We ran r²SCAN on CrFe2Rh9 (space group P4/mmm, no. 123) and found that its ΔH_f is -0.12 eV per atom. We ran r²SCAN on Sc2AgZn6 (space group P6/mmm, no. 191) and found that its average Bader volume of Sc is 11.7 Å3, its average Bader volume of Ag is 18.5 Å3 and its average Bader volume of Zn is 17.8 Å3. We ran HSE06 with spin–orbit coupling on mobile holes (h⁺) in MgZn2TeO6 (space group C2/c, no. 15) and found that its max. power factor/τ (T = 300 K) is 23 ×10¹⁰ W/(m K² s), its max. power factor/τ (T = 600 K) is 29 ×10¹⁰ W/(m K² s) and its max. power factor/τ (T = 900 K) is 30 ×10¹⁰ W/(m K² s). We ran HSE06 on Ge_Si substitutional impurity at the NiSi(212)∥Si(001) interface (incorporated dose: 1.69x10^14 at/cm2) (remark: an idealized interface; the same calculation in r2SCAN failed its lab check) and found that its electron Schottky barrier height is 0.74 eV and its Φ_Bp is 0.41 eV. We ran r²SCAN on Zr4V2Zn3C3 (space group C2/c) and found that its resistivity × MFP, worst axis is 42.1 ×10⁻¹⁶ Ω m². When C6H6AgClO4 (space group Cmcm, no. 63) is calculated with r2SCAN+rVV10, the electric field gradient V_zz at Ag is -6.51 ×10²¹ V/m², the asymmetry parameter η of the Ag EFG tensor is 0.61, the electric field gradient V_zz at Cl is -0.22 ×10²¹ V/m², the asymmetry parameter η of the Cl EFG tensor is 0.98, the abs(C_Q) for Cl is 0.431 MHz and the Cl NQR frequency ν_NQR (highest line) is 0.248 MHz. When CaRhSi5 (space group P4/mmm, no. 123) is calculated with LDA, the average volume per atom is 16.1 Å^3/atom. We ran r2SCAN+rVV10 on C24H20N2O12 (space group P-1, no. 2) and found that its average volume per atom is 9.2 Å^3/atom. We ran r²SCAN on LiCuP4O12 (space group Cc, no. 9) and found that its electric field gradient V_zz at Li is 0.24 ×10²¹ V/m², its asymmetry parameter η of the Li EFG tensor is 0.46, its abs(C_Q) for Li is 0.230 MHz, its Li NQR frequency ν_NQR (highest line) is 0.119 MHz, its electric field gradient V_zz at Cu is -24.9 ×10²¹ V/m² and its asymmetry parameter η of the Cu EFG tensor is 0.01. When I4/mmm SnF4(001) on P-4m2 Ga2AsP(001) [zincblende (100)] is calculated with r2SCAN+rVV10 with HSE06 band edges, the VBO (SnF4 − Ga2AsP) is -6.07 eV and the CBO (SnF4 − Ga2AsP) is -2.29 eV. When BaPb(SO4)2 (space group Pmc2_1, no. 26) is calculated with r²SCAN, the splitting of the top two valence bands is 0.00 eV. We ran r²SCAN on Mg2Pd6H (space group Fm-3m, no. 225) and found that its bare conduction-electron plasma energy E_p is 5.35 eV, its −ε_1/ε_2 at 633 nm is 0.05, its solar absorptance at zero transmittance is 38 %, its luminous transmittance of a 10 nm thick film is 26 % and its mean imaginary part of the interband dielectric function from 800 to 2500 nm is 25.